We ran HSE06 hybrid DFT on CdZnS2 (P-4m2) and found that its unit cell volume is 90.32 Å³ and its number of atoms in the cell is 4. When monoclinic In2GeSiO7 (Cm) is calculated with SevenNet-0 (machine-learned potential), the cell volume is 284.5 Å³ and the number of atoms in the cell is 22. When trigonal Mg8VO9 (P-3m1) is calculated with r²SCAN+U, the cell volume (Z = 1) is 168.7 Å³. When rhombohedral SrBi2ZrO6 (R3) is calculated with r2SCAN meta-GGA, the volume of the unit cell (hexagonal axes) is 476.0 Å³ and the number of atoms in the cell is 30.